| formula | space group | case | method | electron lifetime at 2 eV (G0W0 on PBEsol) [fs] | electron inelastic mean free path at 2 eV (G0W0 on top of PBEsol) [nm] | hole lifetime at 2 eV (G0W0 on PBEsol) [fs] | hot-hole inelastic scattering length at 2 eV by G0W0 starting from PBEsol [nm] | electron inelastic mean free path at 5 eV (G0W0 on top of PBEsol) [nm] |
|---|---|---|---|---|---|---|---|---|
| cubic RhSrP | P2_13, #198 | start: PBEsol | G₀W₀@PBEsol | 7.6 | 1.9 | 5.7 | 0.5 | 0.6 |